Calculated properties

r2SCAN gives AlIr₃Pu₂ (R3̄m) a field gradient Vzz (Al) of -2.53 ×10²¹ V/m², a field gradient's asymmetry (Al) of 0.23, a quadrupole coupling size (Al) of 8.96 MHz and a highest NQR line (Al) of 2.66 MHz.